DFT results

Mg-Pd compound MgPd$_2$ (Pnma, orthorhombic), (210) slab by RPBE -> DFT (RPBE) adsorption energy for H* -0.42 eV, energy of adsorption of CO (GGA-RPBE) -1.44 eV, relative adsorption energy E$_{ad}$(H) − E$_{ad}$(CO) at the RPBE level 1.02 eV